Calculated properties

- In-W-Mg-O glass (cation ratio In:W:Mg = 71:16:13): r2SCAN+rVV10 (remark: a learned potential made the glass) dielectric constant (electronic part) 4.27, ε_s 16.3